formula & symmetry & theory & result \\
\hline
Rb$_3$Cr$_2$SnBr$_9$ & P$\bar{3}$m1 & r2SCAN+U+rVV10 & hull distance 42 meV/atom; electronic DOS g(E$_F$) 0.09 per eV per atom; bare Sommerfeld coefficient 3.3 mJ/(mol K²); density ρ 4.20 g/cm^3; ΔE$_f$ with SOC -1.332 eV per atom \\
CsReBr$_6$ & C2/c & r2SCAN+rVV10 & hull distance 12 meV/atom; E$_{coh}$ 3.05 eV per atom; electronic DOS g(E$_F$) 0.48 per eV per atom; bare Sommerfeld coefficient 8.96 mJ/(mol K²); density ρ 5.34 g/cm^3; ΔE$_f$ with SOC -0.836 eV per atom \\
AuSbTeO$_6$ & P$\bar{3}$1c & r2SCAN & hull distance 110 meV/atom; E$_{coh}$ 3.68 eV per atom; electronic DOS g(E$_F$) 0.12 per eV per atom; bare Sommerfeld coefficient 2.43 mJ/(mol K²); density ρ 7.19 g/cm^3; ΔE$_f$ with SOC -0.842 eV per atom \\
ScHfPdPt & F$\bar{4}$3m & r2SCAN & hull distance 85 meV/atom; E$_{coh}$ 6.02 eV per atom; electronic DOS g(E$_F$) 0.76 per eV per atom; bare Sommerfeld coefficient 7.16 mJ/(mol K²); density ρ 12.14 g/cm^3; ΔE$_f$ with SOC -0.977 eV per atom \\
U$_{20}$Si$_{16}$C$_3$ & P6/mmm & r2SCAN & hull distance 3 meV/atom; E$_{coh}$ 5.69 eV per atom; electronic DOS g(E$_F$) 1.06 per eV per atom; bare Sommerfeld coefficient 97.5 mJ/(mol K²); density ρ 11.16 g/cm^3; ΔE$_f$ with SOC -0.416 eV per atom \\
NiPd$_3$As$_8$ & R$\bar{3}$ & r2SCAN & hull distance 12 meV/atom; E$_{coh}$ 3.64 eV per atom; electronic DOS g(E$_F$) 0.17 per eV per atom; bare Sommerfeld coefficient 4.8 mJ/(mol K²); density ρ 7.66 g/cm^3 \\
Ti$_5$Fe$_3$ & P4/mmm & r2SCAN & hull distance 47 meV/atom; E$_{coh}$ 4.80 eV per atom; electronic DOS g(E$_F$) 0.72 per eV per atom; bare Sommerfeld coefficient 13.60 mJ/(mol K²); density ρ 6.16 g/cm^3 \\
Mg$_2$Ag$_3$Au$_4$ & C2/m & r2SCAN & hull distance 14 meV/atom; E$_{coh}$ 3.17 eV per atom; electronic DOS g(E$_F$) 0.24 per eV per atom; bare Sommerfeld coefficient 5.04 mJ/(mol K²); density ρ 12.36 g/cm^3; ΔE$_f$ with SOC -0.313 eV per atom \\